Calculated properties

Within DFT (PBEsol), AgPd$_6$Mn$_2$ (No. 12) (remark: not the ground state) is found to have a unit cell volume (Z = 2) of 264.0 Å³.
Al$_2$S$_3$ (No. 148) was studied in DFT (r2SCAN), where its cell volume V (hexagonal axes, 30 atoms) equals 530.3 Å³.
ZrWO4 (P2/c) was studied in DFT (r2SCAN), where its unit cell volume equals 144.5 Å³ and its number of formula units Z equals 2.
Within DFT (LDA), InBNSb (No. 156) is found to have a cell volume of 128.5 Å³ and a number of formula units Z of 2.
LaNi2GeAs (P4/nmm) was studied in DFT (r2SCAN), where its conventional cell volume equals 168.9 Å³ and its number of atoms in the cell equals 10.
Ti$_3$HfO$_8$ (No. 21) was studied in DFT (PBE), where its conventional cell volume equals 295.7 Å³ and its number of formula units Z equals 2.
Within PET-MAD-S 1.6 (machine-learned potential), ZrGeSi (Fdd2) is found to have a unit cell volume of 419.9 Å³, a number of atoms in the cell of 24 and a volume per atom of 17.50 Å³.
SrPbHf2O6 (Imm2) was studied in DFT (r2SCAN), where its cell volume V equals 274.0 Å³, its number of formula units Z equals 2 and its volume per atom equals 13.70 Å³.